{"compound": "MnRhO5Se", "space_group": "P2_1/c, no. 14", "method": "r²SCAN+U+rVV10", "remark": "the magnetic order is undecided", "magnetic moment [μB/formula unit]": 4.29}
{"compound": "HfCrP", "space_group": "Pnma", "method": "PBEsol+SOC", "remark": "other calculations of this phase find no net moment", "net moment per formula unit [μB]": 0.91}
{"compound": "NbMnGe2", "space_group": "P2_1, no. 4", "method": "PBEsol", "remark": "another spin order may be lower", "total spin moment [μB/formula unit]": 2.02}
{"compound": "Ga4GeSe4", "space_group": "Pa-3, no. 205", "method": "HSEsol", "net moment [μB per formula unit]": 0.00}
{"compound": "Ru4ZrSc5", "space_group": "P4/mmm, no. 123", "method": "r2SCAN", "total spin moment [μB/formula unit]": 0.73}
{"compound": "Y3MnAl3Si2", "space_group": "P-62m", "method": "r2SCAN", "magnetic moment [μB/formula unit]": 0.00}
{"compound": "NpPo", "space_group": "R-3m, no. 166", "method": "r²SCAN+rVV10", "total spin moment per formula unit [μB]": 0.00}
{"compound": "BaInVF6", "space_group": "P312", "method": "PBEsol", "remark": "another spin order may be lower", "total magnetic moment per formula unit [μB]": 2.00}
{"compound": "Ru2YSi2", "space_group": "I4/mmm, no. 139", "method": "PBEsol", "net moment per formula unit [μB]": 0.00}
{"compound": "Au2Pd6V", "space_group": "C2/m, no. 12", "method": "r2SCAN", "remark": "another spin order may be lower", "magnetic moment [μB/formula unit]": 1.87}
{"compound": "La5Ge2Te", "space_group": "I4/mcm, no. 140", "method": "r2SCAN", "total magnetic moment [μB/formula unit]": 2.85}
{"compound": "SrCsHTe", "space_group": "P-6m2, no. 187", "method": "r2SCAN", "magnetic moment [μB/formula unit]": 0.00}
{"compound": "stishovite (SiO2)", "method": "r2SCAN", "total magnetic moment [μB/formula unit]": 0.00}
{"compound": "BaPdC4N4", "space_group": "P4/mmm, no. 123", "method": "r2SCAN", "magnetic moment [μB per formula unit]": 0.00}
{"compound": "MnRhB", "space_group": "P-62m", "method": "r2SCAN", "total magnetic moment [μB per formula unit]": 4.04}
{"compound": "Th2SiP6O21", "space_group": "P6_3/m, no. 176", "method": "r2SCAN", "net moment per formula unit [μB]": 0.00}